compound	method	interfacial energy [J/m^2]
PdIn deposited on diamond(100)	r²SCAN	4.59
Zr3In on ZnO(000-1)	r²SCAN	-4.43
ZrAs deposited on 6H-SiC(0001)	r²SCAN	1.99
Cr3Ge deposited on InP(100)	r²SCAN	1.42